First-principles data

monoclinic Sr5N2S2 (space group C2/m) | r2SCAN meta-GGA | volume of the unit cell: 453.3 Å³ | number of atoms in the cell: 18